First-principles data

compound & space group & method & remark & result \\
\hline
monoclinic W₂Mo₂SSe₇ & Pm & GFN1-xTB (tight binding) & doubtful: it relaxed to a cell whose proportions differ from the given one's by over 8% & unit cell volume 228.7 Å³; number of formula units Z 1; volume per atom 19.06 Å³ \\
tetragonal Ti₄Co₂Au₂Zn & I4/mmm & r2SCAN & - & cell volume V (Z = 2) 272.3 Å³ \\